DFT (PBEsol) run on cubic HgMnRb2Cl6 (Fm-3m, No. 225) (remark: not the ground state) finished: calculated band-gap energy = 0.0 eV
DFT (r2SCAN) run on SrAc2H4S2 (I4/mmm), at 300 K finished: median vg of heat-carrying phonons along the κ_max direction = 1.7 km s⁻¹, κ-weighted median phonon lifetime for transport along the most conductive direction = 23 ps
DFT (r2SCAN) run on monoclinic WGeAs (C2/m, No. 12) finished: shear modulus G = 113 GPa, Young's modulus of elasticity = 276 GPa
DFT (r2SCAN) run on amorphous W0.76Zr0.24 (remark: a learned potential made the glass; some cells are partly ordered) finished: ρ (Kubo-Greenwood, 300 K) = 148 uOhm cm
DFT (r2SCAN) run on orthorhombic AuTm2 (Pnma, No. 62) finished: unscreened intraband plasma energy = 2.38 eV, lowest bare plasma energy over all polarisations = 2.20 eV, energy of the lowest plasmon mode = 13.85 eV, Q_LSP (−ε′/ε″) at 633 nm = 0.02, total solar absorptance of an opaque surface = 48 %, T_vis of a 10 nm film = 27 %
DFT (r2SCAN) run on rhombohedral NpY3Na4S8 (R-3m, No. 166) finished: magnetic moment per atom = 0.2 μB per atom
r2SCAN+rVV10 run on monoclinic AgYBaS3 (P21/m, No. 11) finished: ratio of bulk to shear moduli (K/G) = 1.83, longitudinal wave velocity = 4.41 km s⁻¹, transverse acoustic velocity = 2.48 km s⁻¹, mean acoustic wave velocity = 2.76 km s⁻¹, T_Debye = 282 K, κph,min = 0.61 W/(m K)
hybrid DFT (HSE06) run on cubic Ca2NF (210) surface (Fd-3m, No. 227), outermost layer Ca, subsurface Ca2N2F2, from the bulk band edges finished: surface electron affinity χ = 0.4 eV